First-principles data

- Pt3S2Te2Se2, sheet: r²SCAN ionization energy 5.34 eV